{"formula": "Rh10ZnCd", "sg": "I4/mmm", "xc": "PET-OMat-S (machine-learned potential)", "volume of the unit cell [Å³]": 348.6, "number of formula units Z": 2}
{"formula": "InMgSc3", "sg": "Cmcm, orthorhombic", "xc": "r2SCAN", "volume of the unit cell (Z = 4) [Å³]": 460.6}